Computed values

When orthorhombic Pb(N₃)Br (space group Pnma) is calculated with r2SCAN, the first-order pressure coefficient of the electronic gap is -141 meV/GPa, the calculated derivative of the band gap with respect to ln V is 3.74 eV, the calculated V(∂E_g^dir/∂V) is 2.78 eV and the bulk modulus B is 26.5 GPa.

We ran r2SCAN on SmHP4O12 (space group P-1) (remark: 4f levels left out) and found that its first-order pressure coefficient of the electronic gap is 93.0 meV/GPa, its calculated derivative of the band gap with respect to ln V is -2.56 eV, its calculated V(∂E_g^dir/∂V) is -2.58 eV and its bulk modulus B is 27.6 GPa.

We ran r2SCAN+rVV10 on monoclinic Cu₂SiTe₃ (space group Cc) and found that its first-order pressure coefficient of the electronic gap is 22.6 meV/GPa, its calculated derivative of the band gap with respect to ln V is -1.39 eV, its calculated V(∂E_g^dir/∂V) is -3.55 eV and its bulk modulus B is 61.7 GPa.

We ran r2SCAN+rVV10 on Ag2InAlSe4 (space group I-4) and found that its first-order pressure coefficient of the electronic gap is 39.2 meV/GPa, its calculated derivative of the band gap with respect to ln V is -2.26 eV, its calculated V(∂E_g^dir/∂V) is -2.26 eV and its bulk modulus B is 57.6 GPa.

When monoclinic C₂H₄CdIN₅ (space group P2₁/c) is calculated with r2SCAN+rVV10, the first-order pressure coefficient of the electronic gap is 57.6 meV/GPa, the calculated derivative of the band gap with respect to ln V is -1.08 eV, the calculated V(∂E_g^dir/∂V) is -1.59 eV and the bulk modulus B is 18.8 GPa.

When monoclinic C₇H₃BrFNO₃ (space group P2₁) is calculated with r2SCAN+rVV10, the first-order pressure coefficient of the electronic gap is -48.2 meV/GPa, the calculated derivative of the band gap with respect to ln V is 0.69 eV, the calculated V(∂E_g^dir/∂V) is 0.54 eV and the bulk modulus B is 14.3 GPa.

We ran r2SCAN+U on monoclinic Y₂CoF₈ (space group C2/m) and found that its first-order pressure coefficient of the electronic gap is -15.3 meV/GPa, its calculated derivative of the band gap with respect to ln V is 1.31 eV, its calculated V(∂E_g^dir/∂V) is 1.19 eV, its logarithmic volume derivative of the magnetic moment is -0.01 and its bulk modulus B is 85.7 GPa.

We ran r2SCAN+rVV10 on triclinic C₈H₁₃CdCl₂N₅O₄ (space group P1̄) and found that its first-order pressure coefficient of the electronic gap is -56.3 meV/GPa, its calculated derivative of the band gap with respect to ln V is 1.17 eV, its calculated V(∂E_g^dir/∂V) is 1.17 eV and its bulk modulus B is 20.8 GPa.

We ran r2SCAN+U on orthorhombic Sr₃CaMn₃TiO₁₂ (space group Pma2) and found that its first-order pressure coefficient of the electronic gap is 24.8 meV/GPa, its calculated derivative of the band gap with respect to ln V is -4.64 eV, its logarithmic volume derivative of the magnetic moment is 0.48 and its bulk modulus B is 187 GPa.

We ran r2SCAN on trigonal BaGeTeO₆ (space group P3̄1c) and found that its first-order pressure coefficient of the electronic gap is 53.2 meV/GPa, its calculated derivative of the band gap with respect to ln V is -5.32 eV, its calculated V(∂E_g^dir/∂V) is -5.64 eV and its bulk modulus B is 100 GPa.

When Ba2Ag2TeSF2 (space group P4mm) is calculated with r2SCAN, the first-order pressure coefficient of the electronic gap is 60.4 meV/GPa, the calculated derivative of the band gap with respect to ln V is -3.07 eV, the calculated V(∂E_g^dir/∂V) is -3.07 eV and the bulk modulus B is 50.8 GPa.

When orthorhombic ZnAl₄S₇ (space group Pmn2₁) is calculated with r2SCAN+rVV10, the first-order pressure coefficient of the electronic gap is -93.5 meV/GPa, the calculated derivative of the band gap with respect to ln V is 2.70 eV, the calculated V(∂E_g^dir/∂V) is 1.97 eV and the bulk modulus B is 28.9 GPa.

We ran r2SCAN+rVV10 on rhombohedral K₃Au₃Bi₂ (space group R3̄m) and found that its first-order pressure coefficient of the electronic gap is -176 meV/GPa, its calculated derivative of the band gap with respect to ln V is 4.27 eV, its calculated V(∂E_g^dir/∂V) is 4.27 eV and its bulk modulus B is 24.3 GPa.

When SrMnP2O7 (space group P21/c) is calculated with r2SCAN+U, the first-order pressure coefficient of the electronic gap is -11.6 meV/GPa, the calculated derivative of the band gap with respect to ln V is 0.77 eV, the calculated V(∂E_g^dir/∂V) is 0.60 eV, the logarithmic volume derivative of the magnetic moment is 0.02 and the bulk modulus B is 66.2 GPa.

We ran r2SCAN+U+rVV10 on monoclinic FeP₅O₁₅ (space group P2₁/m) and found that its first-order pressure coefficient of the electronic gap is -105 meV/GPa, its calculated derivative of the band gap with respect to ln V is 3.02 eV, its calculated V(∂E_g^dir/∂V) is -0.11 eV, its logarithmic volume derivative of the magnetic moment is 0.00 and its bulk modulus B is 28.8 GPa.

We ran r2SCAN on triclinic NaPO₃ (space group P1̄) and found that its first-order pressure coefficient of the electronic gap is 58.3 meV/GPa, its calculated derivative of the band gap with respect to ln V is -2.66 eV, its calculated V(∂E_g^dir/∂V) is -2.70 eV and its bulk modulus B is 45.6 GPa.

We ran r2SCAN+U on trigonal LiMnVF₆ (space group P321) and found that its first-order pressure coefficient of the electronic gap is -3.7 meV/GPa, its calculated derivative of the band gap with respect to ln V is 0.31 eV, its calculated V(∂E_g^dir/∂V) is 0.31 eV, its logarithmic volume derivative of the magnetic moment is 0.05 and its bulk modulus B is 84.3 GPa.

When Ca6In2NS (space group Fm-3m) is calculated with r2SCAN+rVV10, the first-order pressure coefficient of the electronic gap is -3.7 meV/GPa, the calculated derivative of the band gap with respect to ln V is 0.17 eV, the calculated V(∂E_g^dir/∂V) is 0.17 eV, the logarithmic volume derivative of the magnetic moment is 0.31 and the bulk modulus B is 45.8 GPa.

We ran r2SCAN+U on tetragonal Ca₄ZnCoSi₄O₁₄ (space group P4̄) and found that its first-order pressure coefficient of the electronic gap is 5.1 meV/GPa, its calculated derivative of the band gap with respect to ln V is -0.50 eV, its calculated V(∂E_g^dir/∂V) is -0.30 eV, its logarithmic volume derivative of the magnetic moment is 0.00 and its bulk modulus B is 98.0 GPa.

When tetragonal CaF₂ (space group P4₂/mnm) is calculated with r2SCAN, the first-order pressure coefficient of the electronic gap is 57.0 meV/GPa, the calculated derivative of the band gap with respect to ln V is -4.01 eV, the calculated V(∂E_g^dir/∂V) is -4.01 eV and the bulk modulus B is 70.4 GPa. As measured, CaF2 (phase not stated) has a bulk modulus of 85.9 GPa (single crystal, 195 K, from single-crystal elastic constants).

We ran r2SCAN+rVV10 on orthorhombic Rb₂S₅ (space group P2₁2₁2₁) and found that its first-order pressure coefficient of the electronic gap is -18.1 meV/GPa, its calculated derivative of the band gap with respect to ln V is 0.29 eV, its calculated V(∂E_g^dir/∂V) is 0.55 eV and its bulk modulus B is 16.2 GPa.

When columbite MgNb₂O₆ is calculated with r2SCAN, the first-order pressure coefficient of the electronic gap is 7.6 meV/GPa, the calculated derivative of the band gap with respect to ln V is -1.13 eV, the calculated V(∂E_g^dir/∂V) is -1.13 eV and the bulk modulus B is 149 GPa.

We ran r2SCAN+rVV10 on triclinic C₁₂H₁₁Br₂NO₂ (space group P1̄) and found that its first-order pressure coefficient of the electronic gap is -94.8 meV/GPa, its calculated derivative of the band gap with respect to ln V is 1.21 eV, its calculated V(∂E_g^dir/∂V) is 1.21 eV and its bulk modulus B is 12.8 GPa.

When Co3O2F4 (space group P21/c) is calculated with r2SCAN+U, the first-order pressure coefficient of the electronic gap is -17.3 meV/GPa, the calculated derivative of the band gap with respect to ln V is 2.40 eV, the calculated V(∂E_g^dir/∂V) is 2.49 eV, the logarithmic volume derivative of the magnetic moment is 0.25 and the bulk modulus B is 139 GPa.